1. Sc2S (I4/mmm): rMS-RPBEl average volume per atom 18.2 A^3/atom